DFT results

GGA-PBEsol run on Ir-Pt compound IrPt₄ (I4/m) finished: volume of the unit cell = 148.2 Å³, number of formula units Z = 2, volume per atom = 14.82 Å³
GGA-PBEsol run on EuVSe4 (I41/amd) finished: unit cell volume (Z = 4) = 672.7 Å³
MACE-MPA-0+D3(BJ) (machine-learned potential) run on LaZrNO2 (Pmma) finished: unit-cell volume = 143.9 Å³, number of atoms in the cell = 10
r²SCAN+rVV10 run on C₄H₉N₉O₅ (P1̄) finished: cell volume = 468.7 Å³, number of atoms in the cell = 54, volume per atom = 8.680 Å³
r²SCAN run on InBiGaAlSb4 (I-4) finished: volume of the conventional unit cell = 546.4 Å³, number of atoms in the cell = 16
GGA-PBE run on W-Ru-Cu-Al compound WRuCuAl (Pmmm) finished: unit-cell volume = 56.93 Å³, number of atoms in the cell = 4
GGA-PBEsol run on La-Ir-Co compound La₆IrCo (P1̄) finished: unit cell volume (8 atoms) = 258.3 Å³
GGA-PBEsol run on TlIrTe₂ (thallium iridium telluride) (P3̄m1) finished: unit cell volume = 107.1 Å³, number of atoms in the cell = 4
r²SCAN run on CuAu₃Ga₂Al₂Te₈ (P2/m) finished: cell volume V (Z = 1) = 488.3 Å³
MACE-MPA-0+D3(BJ) (machine-learned potential) run on Hf₂SnO₆ (hafnium tin oxide) (P3̄m1) finished: volume of the unit cell = 97.37 Å³, number of atoms in the cell = 9, volume per atom = 10.82 Å³
r²SCAN run on BaSrSc₄S₄Se₄ (C222) finished: cell volume V = 816.0 Å³, number of formula units Z = 2
r²SCAN+rVV10 run on Tl₂ZnI₄ (thallium zinc iodide) (P2₁) finished: unit-cell volume (Z = 2) = 541.9 Å³
PET-MAD-S 1.6 (machine-learned potential) run on 2H-gold finished: cell volume = 35.74 Å³, number of atoms in the cell = 2
PBE+U run on K₃NiVO₄ (potassium nickel vanadium oxide) (Cmcm) finished: volume of the conventional unit cell (36 atoms) = 639.0 Å³
r²SCAN run on ZnBiSb (zinc bismuth antimonide) (P4₁2₁2) finished: unit cell volume = 791.5 Å³, number of atoms in the cell = 24
r²SCAN run on Pb₂CdSSe₂ (I4mm) finished: unit cell volume (Z = 2) = 319.2 Å³
GGA-PBEsol run on Ag2Sn (P-1) finished: cell volume = 114.7 Å³, number of formula units Z = 2
GGA-PBEsol run on Sn₄CO (P2/m) finished: unit cell volume (Z = 1) = 115.1 Å³, volume per atom = 19.18 Å³
r²SCAN+rVV10 run on Rb₄Mn₇As₆ (rubidium manganese arsenide) (C2) finished: unit cell volume (Z = 2) = 827.9 Å³
r²SCAN+D3(BJ)-ATM run on CdHg4SSeTe3 (Cm) finished: unit-cell volume = 631.4 Å³, number of formula units Z = 2
revPBE+D3 run on body-centered cubic vanadium metal finished: cell volume (2 atoms) = 25.06 Å³
SCAN run on Sr₂LaFeO₆ (strontium lanthanum iron oxide) (Fm3̄m) (remark: not the ground state) finished: unit cell volume (40 atoms) = 561.3 Å³, volume per atom = 14.03 Å³
SevenNet-0 (machine-learned potential) run on Sn₂SiGe₂ (R3m) finished: unit cell volume (hexagonal axes, 30 atoms) = 832.5 Å³
r²SCAN+rVV10 run on NiTa₂Se₆ (nickel tantalum selenide) (C2/m) finished: cell volume V (18 atoms) = 393.3 Å³
SevenNet-0 (machine-learned potential) run on Mn₂Al₃Si₂ (manganese aluminum silicide) (Cm) finished: volume of the conventional unit cell (Z = 2) = 183.2 Å³
PET-OMat-S (machine-learned potential) run on W2CoRu5 (I4/mmm) finished: cell volume V (16 atoms) = 223.4 Å³, volume per atom = 13.96 Å³
PBEsol+D3 run on Li₂NaAuO (lithium sodium gold oxide) (P4/mmm) finished: volume of the unit cell = 67.72 Å³, number of atoms in the cell = 5
MACE-MPA-0 (machine-learned potential) run on Pd-Cu compound Pd₅Cu (P4/mmm) finished: unit-cell volume = 89.82 Å³, number of atoms in the cell = 6, volume per atom = 14.97 Å³
DFT-LDA run on Mg2Zn2S3Se (R3m) finished: unit-cell volume (hexagonal axes, 24 atoms) = 500.5 Å³
r²SCAN+D3(BJ) run on In₃Ga₂P₂Sb₃ (C2) finished: unit-cell volume (20 atoms) = 562.8 Å³, volume per atom = 28.14 Å³
r²SCAN run on magnesium hexafluorogermanate (MgGeF₆) (Fm3̄m) finished: conventional cell volume (Z = 4) = 427.5 Å³
r²SCANh run on Ca15Zn4BeO20 (P1) finished: cell volume V (Z = 1) = 516.4 Å³